derived from displacements and Berry phases for the dielectric response (r2SCAN+U) run on double perovskite Ba₂MnO₆W finished: mean frequency of the polar vibrations = 154 cm⁻¹